Simulation summary

formula; space group; case; functional; remark; result
trigonal Ca3Al3SbSi2O14; P321; -; r2SCAN; -; "elastic tensor component C11 168 GPa; elastic tensor component C12 83.3 GPa; elastic tensor component C13 82.9 GPa; elastic tensor component C33 242 GPa; elastic tensor component C44 50.9 GPa; elastic tensor component C14 -1.6 GPa"
Na3Co3MnO8; R-3m; -; r²SCAN+U; -; "phonon mean free path at 50% cumulative lattice thermal conductivity at 300 K (BTE, r2SCAN+U) 31.3 nm; Γ_4ph/Γ_total of heat-carrying phonons at 300 K (r2SCAN+U, BTE) 8.0 %"
Rb2MnU2Se6; C2/m; -; r²SCAN+rVV10; -; DOS at E_F 0.24 per eV per atom
trigonal LiYMo3O8; P3m1; -; r²SCAN+U shifted to the HSE06 gap; -; "refractive index in the long-wavelength limit 2.24; ε_∞ 5.01; refractive index at 589 nm 2.41; birefringence in the long-wavelength limit 0.229; birefringence at 589 nm 0.251; direct absorption edge (α = 1 μm⁻¹) 2.06 eV"
hexagonal strontium dodecaaluminate (SrAl12O19); P6_3mc; 600 K; r2SCAN; -; "median mean free path of heat carriers 6.1 nm; median velocity of the phonons responsible for heat conduction 4.4 km/s; median relaxation time of heat-carrying phonons 1.5 ps"
tetragonal ScFeGa5; P4/mmm; -; r2SCAN; -; "ω_p 3.15 eV; √⟨v_F²⟩ 4.92 ×10⁵ m/s; product of electrical resistivity ρ and carrier mean free path λ 25.7 ×10⁻¹⁶ Ω m²; minimum plasma energy ħω_p 2.96 eV; maximum plasma frequency 3.49 eV; resistivity–mean free path product along the best axis 20.1 ×10⁻¹⁶ Ω m²"
tetragonal Pd3Cu; I4/mmm; -; PBEsol; -; "DOS within ~0.2 eV of E_F 1.343 states/eV per atom; mean Fermi speed 2.450 10⁵ m/s"
hexagonal RbBa4(AsO4)3; P6_3; -; r²SCAN0; -; ΔE_f -2.42 eV atom⁻¹
monoclinic Ba2SrPbPt2O6; Cm; +1.6% biaxial strain in (010), no Poisson relaxation; r2SCAN; without LO-TO splitting; ω_max(Γ) 574 cm^-1
Ba (110) on top of Hf-ended SrHfO3 (101); -; -; r²SCAN+rVV10 with HSE06 band edges; -; φ_Bn 0.76 eV
tetragonal Zr2VSi2; P4/mbm; -; r2SCAN; -; "mean atoms-in-molecules (AIM) basin volume for Zr 14.8 Å³; mean atoms-in-molecules (AIM) basin volume for V 14.9 Å³; mean atoms-in-molecules (AIM) basin volume for Si 20.6 Å³"
monoclinic CuZn2Ta2O8; C2/c; -; r2SCAN; has imaginary modes; "min. phonon freq. (imag. as negative) -22 cm^-1; phonon cutoff frequency 845 cm^-1"
tetragonal YRuPdSi2; I-4m2; -; r2SCAN; -; "G-modulus 91.1 GPa; modulus of elasticity 229 GPa; Poisson ratio 0.26; mass density 7.08 g cm⁻³; bulk modulus (K) 158 GPa; universal anisotropy index (5G_V/G_R + K_V/K_R − 6) 0.22"
monoclinic Rb5AuO; C2/c; -; r2SCAN; -; "gold 5d density of states at the Fermi energy per eV per gold atom 0.004; oxygen 2p density of states at the Fermi energy per eV per oxygen atom 0.11"
triclinic MgZnSi2Sb3P; P1; -; PBEsol; -; volume 25.9 Å³/atom
tetragonal YPt2GeSi; P4/nmm; -; r2SCAN; -; ρλ figure of merit along the worst transport axis 28.2 ×10⁻¹⁶ Ω m²
orthorhombic MnPd2; Pnma; 600 K; r2SCAN; "metallic, and in good metals electrons carry most of the heat; the lattice part leaves out scattering by electrons, so may be too high"; "phonon thermal conductivity (κ_ph) 2.2 W m⁻¹ K⁻¹; phonon thermal conductivity of the isotopically pure crystal 2.2 W m⁻¹ K⁻¹; lattice thermal conductivity of a polycrystal with 100 nm grains 2.0 W m⁻¹ K⁻¹; thermal diffusivity of the lattice 0.79 mm²/s; constant-volume heat capacity 2.76 MJ/(m³ K); heat-capacity-weighted anharmonic linewidth (% of frequency) 3.5"
tetragonal MnNiGa2; P4/mmm; -; r2SCAN; -; max. atomic-sphere spin moment m_s 3.18 Bohr magnetons
Ru2Co5Ni3; P3m1; -; vdW-DF2; -; "DOS within ~0.4 eV of E_F 1.188 states/eV per atom; spin polarization near the Fermi level -33.19 %; maximum site-projected spin moment 1.679 Bohr magnetons"
H4CuO2Cl2; Pmna; at 7.5 GPa; rev-vdW-DF2; doubtful: the gap is so narrow that the bands may be inverted; harmonic mean of the directional hole effective masses 2.937 m0
Hg(BF4)Cl; C2/m; -; r²SCAN+rVV10 shifted to the HSE06 gap; -; "refractive index in the long-wavelength limit 1.62; ε_∞ 2.61; refractive index at 589 nm 1.64; birefringence in the long-wavelength limit 0.191; birefringence at 589 nm 0.214; Abbe value 34"
tetragonal TiPt5Sb; P4/mmm; -; r2SCAN; -; "mean atoms-in-molecules (AIM) basin volume for Ti 8.8 Å³; mean atoms-in-molecules (AIM) basin volume for Pt 18.5 Å³; mean atoms-in-molecules (AIM) basin volume for Sb 17.7 Å³"
c-elemental silicon; -; sulfur–platinum complex (S_Si–Pt_Si); HSE06; -; "binding energy (Fermi energy at the valence band edge, positive if bound) 0.84 eV; binding energy (Fermi energy at mid-gap, positive if bound) 1.53 eV; binding energy (Fermi energy at the conduction band edge, positive if bound) 1.68 eV; binding energy (neutral defects, positive if bound) 1.75 eV"
rhombohedral Sc3GaO6; R-3; scandium-site magnesium (Mg_Sc); r²SCAN with HSE06 band edges; further charges may be stable; "(0/1-) CTL above the VBM 1.07 eV; (0/1-) CTL below the CBM 5.19 eV"